First-principles data

When Pd2TeO6 (No. 136) is calculated with r2SCAN, the conventional cell volume (18 atoms) is 206.5 Å³ and the volume per atom is 11.47 Å³.
When AuLi2S2 (No. 139) is calculated with vdW-DF, the conventional cell volume (Z = 2) is 199.8 Å³ and the volume per atom is 19.98 Å³.
When Hg2PbGeP4 (No. 82) is calculated with PBEsol, the conventional cell volume (Z = 2) is 387.9 Å³.
We ran PBE on CrWMoO9 (No. 10) and found that its conventional cell volume (Z = 1) is 174.0 Å³ and its volume per atom is 14.50 Å³.
We ran LDA on ZrP2O6Cl2 (No. 164) and found that its conventional cell volume (11 atoms) is 169.4 Å³.
We ran HSEsol on MgAuSeI (No. 26) and found that its conventional cell volume (Z = 2) is 254.6 Å³.
We ran PBEsol on Na3LiRu4O8 (No. 12) and found that its conventional cell volume is 301.8 Å³ and its number of atoms in the cell is 32.
When Ga2BiSb (No. 115) is calculated with r2SCAN, the conventional cell volume is 121.7 Å³ and the number of atoms in the cell is 4.
We ran PBEsol on Ba2RhPdSn4 (No. 38) and found that its conventional cell volume (Z = 2) is 419.0 Å³.
When LiPd3H4 (No. 55) is calculated with r2SCAN, the conventional cell volume is 141.8 Å³ and the number of atoms in the cell is 16.
When Fe3Zn4 (No. 12) is calculated with PBEsol, the conventional cell volume is 171.4 Å³ and the number of atoms in the cell is 14.
When In2AlPAs2 (No. 119) is calculated with PET-OMat-S+D3(BJ) (machine-learned potential), the conventional cell volume (Z = 2) is 305.9 Å³ and the volume per atom is 25.49 Å³.